Computed values

According to HSE06 hybrid DFT, KBaB5O9 in P2_1/c has a cell volume V (Z = 4) of 810.2 Å³. According to GFN1-xTB (tight binding), CaF2-type nickel disilicide has a cell volume V of 179.7 Å³ and a number of formula units Z of 4. At the r2SCAN meta-GGA level, ZnScInSnO6 in R3 shows a cell volume V (hexagonal axes, 30 atoms) of 353.4 Å³. According to HISS, TiMnRhGe in F-43m has a cell volume V (16 atoms) of 206.8 Å³ and a volume per atom of 12.92 Å³. According to HSE06+D3, BiSbTe3 in P2/m has a cell volume V (10 atoms) of 313.2 Å³ and a volume per atom of 31.32 Å³. At the r2SCAN+rVV10 level, Ba4AuI2Br in P2/m shows a cell volume V (Z = 1) of 323.4 Å³. At the HSE06 hybrid DFT level, In3GaP3Sb in R3m shows a cell volume V (hexagonal axes) of 634.7 Å³ and a number of formula units Z of 3. At the PBE+D3 level, trigonal Te in P3121 shows a cell volume V (3 atoms) of 99.44 Å³ and a volume per atom of 33.15 Å³.